Calculated properties

When amorphous Sn0.28Ga0.27In0.27Zn0.18O1.55 is calculated with r2SCAN+rVV10 (remark: a learned potential made the glass), the electronic dielectric constant is 4.17 and the relative permittivity ε_r (static) is 13.8.
When amorphous Ge0.55Si0.45O2 is calculated with r2SCAN+rVV10 (remark: a learned potential made the glass; the cells have voids), the electronic dielectric constant is 2.37 and the relative permittivity ε_r (static) is 4.57.
We ran r2SCAN+rVV10 on amorphous Al0.6La0.24Ca0.16O1.42 (remark: a learned potential made the glass) and found that its electronic dielectric constant is 3.16 and its relative permittivity ε_r (static) is 13.0.
When amorphous Ge23In6Se71 is calculated with r2SCAN+rVV10 (remark: a learned potential made the glass), the electronic dielectric constant is 6.45 and the relative permittivity ε_r (static) is 9.83.
We ran r2SCAN+rVV10 on amorphous B–C–N–H (45 at.% B, 5 at.% C, 40 at.% N and 10 at.% H, 2.497 g/cm3) (remark: a learned potential made the glass) and found that its electronic dielectric constant is 4.89 and its relative permittivity ε_r (static) is 8.31.
When amorphous AlBaBOxNy (Al:Ba:B = 73:22:5, O:N = 53:47) is calculated with r2SCAN+rVV10 (remark: a learned potential made the glass), the electronic dielectric constant is 3.60 and the relative permittivity ε_r (static) is 10.8.
When amorphous Al0.6Zr0.29Lu0.11O1.645 is calculated with r2SCAN+rVV10 (remark: a learned potential made the glass), the electronic dielectric constant is 3.51 and the relative permittivity ε_r (static) is 12.9.
We ran r2SCAN+rVV10 on amorphous Al0.58Si0.35Ba0.07O1.64 (remark: a learned potential made the glass) and found that its electronic dielectric constant is 2.60 and its relative permittivity ε_r (static) is 7.23.
When amorphous HfMgZrSiOxNy (Hf:Mg:Zr:Si = 62:17:15:6, O:N = 89:11) is calculated with r2SCAN+rVV10 (remark: a learned potential made the glass), the electronic dielectric constant is 4.35 and the relative permittivity ε_r (static) is 20.3.
When amorphous Al0.67Y0.33O1.5 is calculated with r2SCAN+rVV10 (remark: a learned potential made the glass), the electronic dielectric constant is 3.18 and the relative permittivity ε_r (static) is 12.3.
We ran r2SCAN+rVV10 on amorphous Si0.84Na0.16O1.76 (remark: a learned potential made the glass) and found that its electronic dielectric constant is 2.16 and its relative permittivity ε_r (static) is 4.62.
When amorphous Si0.61La0.39O1.805 is calculated with r2SCAN+rVV10 (remark: a learned potential made the glass), the electronic dielectric constant is 3.05 and the relative permittivity ε_r (static) is 12.0.
We ran r2SCAN+rVV10 on amorphous Ge0.27S0.73 (remark: a learned potential made the glass) and found that its electronic dielectric constant is 4.20 and its relative permittivity ε_r (static) is 5.41.